First-principles data

GGA-PBEsol run on (10-11)-oriented hcp Al surface, 6.5 Å slab finished: specific surface energy = 0.97 J m⁻²; vs experiment: Al (phase not stated): mean surface energy = 1.08 J/m² (at melting point)
r²SCAN run on ZrPd4Zn2In (P4/mmm, No. 123) finished: plasma energy = 5.28 eV, rms electron group velocity at EF = 6.38 ×10⁵ m/s, bulk resistivity × electron mean free path = 12.1 ×10⁻¹⁶ Ω m², minimum plasma energy ħω_p = 4.02 eV, maximum plasma energy ħω_p = 5.80 eV, resistivity–mean free path product along the best axis = 10.5 ×10⁻¹⁶ Ω m²
r²SCAN run on Hf3Si2 (P4/mbm, No. 127), (001) plane strained biaxially by +1% finished: lowest ω_opt(Γ) (< 0 if imaginary) = 99.18 cm^-1
r²SCAN run on ScTaFeRu (F-43m, No. 216) finished: number of electrons in occupied 3d states per Sc atom = 1.9, band center ε_3d − EF of occupied Sc states = -2.46 eV, number of electrons in occupied 5d states per Ta atom = 3.9, band center ε_5d − EF of occupied Ta states = -2.75 eV, number of electrons in occupied 3d states per Fe atom = 6.9, band center ε_3d − EF of occupied Fe states = -1.63 eV